DFT results

GGA-PBEsol predicts that rock-salt calcium selenide [Fm$\bar{3}$m] has a volume of the conventional unit cell (8 atoms) of 202.9 Å³ and a volume per atom of 25.36 Å³.
MACE-MPA-0 (machine-learned potential) gives HfAuIn [P-6m2] a volume of the conventional unit cell (3 atoms) of 60.70 Å³.
r²SCAN gives InCu$_{5}$ [Pm] a volume of the conventional unit cell of 79.38 Å³ and a number of formula units Z of 1.
BLYP predicts that Ag$_{6}$InSn [P4/mmm] has a volume of the conventional unit cell of 168.7 Å³ and a number of atoms in the cell of 8.